Q: What does r2SCAN+rVV10 give for Cs$_3$Pr$_2$PmS$_6$ (space group No. 12)?
A: The effective mass of electrons along the crystallographic b axis is 0.47 m₀, the a-axis electron effective mass is 0.47 m₀ and the electron effective mass perpendicular to the ab plane is 0.61 m₀.

Task: estimate the r2SCAN+rVV10 result for Sr3US7 (space group Imm2).
Answer: a-axis electron effective mass 2.1 m₀ and effective electron mass in the c direction 8.3 m₀

Q: What does r2SCAN meta-GGA give for Cs3SmF6 (space group C2/m)?
A: The electron effective mass at 5° from the normal to the bc plane is 0.46 m₀, the effective mass of electrons along the crystallographic b axis is 0.50 m₀ and the m$_e$* (5° from [001]) is 0.58 m₀.

Q: What does r2SCAN+rVV10 give for K$_2$RaSnTe$_4$ (space group No. 121)?
A: The m$_e$* (∥ ab) is 0.43 m₀ and the effective electron mass in the c direction is 0.37 m₀.

Q: What does r2SCAN meta-GGA give for brannerite-type MgV2O6 (space group C2/m)?
A: The effective mass of electrons along the crystallographic b axis is 1.8 m₀, the electron effective mass at 6° from the normal to the bc plane is 5.0 m₀ and the m$_e$* (6° from [001]) is 17 m₀.

Task: estimate the r2SCAN+rVV10 result for Na$_2$Sn$_2$S$_3$ (space group No. 8).
Answer: effective mass of electrons along the crystallographic b axis 0.78 m₀, conduction-band effective mass along the [10−1] axis 0.88 m₀ and electron m* at 16° relative to [101] 1.1 m₀

Task: estimate the r2SCAN+U result for HfVO$_4$ (space group No. 12).
Answer: effective mass of electrons along the crystallographic b axis 4.8 m₀, effective electron mass in the c direction 7.2 m₀ and m$_e$* (⊥ bc) 24 m₀

Q: What does r2SCAN meta-GGA give for Sr$_6$MgRu$_2$O$_{12}$ (space group No. 12)?
A: The effective mass of electrons along the crystallographic b axis is 3.4 m₀, the electron effective mass at 7° from the a axis is 9.6 m₀ and the electron m* at 7° relative to the a–b plane normal is 31 m₀.

Q: What does r2SCAN+U give for MnFe(PO4)2 (space group Pmc21)?
A: The a-axis electron effective mass is 0.98 m₀, the effective mass of electrons along the crystallographic b axis is 7.3 m₀ and the effective electron mass in the c direction is 11 m₀.

Q: What does r2SCAN meta-GGA give for Cs$_3$NaHg$_2$F$_8$ (space group No. 164)?
A: The m$_e$* (∥ ab) is 0.78 m₀ and the effective electron mass in the c direction is 0.72 m₀.

Task: estimate the r2SCAN+U result for GaZrMoO6 (space group P42nm).
Answer: m$_e$* (∥ ab) 7.0 m₀ and effective electron mass in the c direction 18 m₀

Q: What does r2SCAN+rVV10 give for Ag$_5$HgCl$_{12}$ (space group No. 2)?
A: The electron m* at 10° relative to the a–b plane normal is 14 m₀ and the electron m* at 6° relative to [110] is 21 m₀.